First-principles data

Q: What does DFT-PBEsol give for MgPt2 (space group Fd-3m) (on the lattice of MgNi2)?
A: The calculated band gap is 0.00 eV.

Q: What does r2SCANh give for InBr3 (space group C2/m)?
A: The calculated band gap is 3.86 eV.

Q: What does LAK give for Rh2CaSrO2 (space group No. 115) (superlattice with a 1 + 1 repeat)?
A: The calculated band gap is 0.00 eV.

Q: What does PBE0 give for AgVO2(IO3)2 (space group Pccn)?
A: The calculated band gap is 3.80 eV.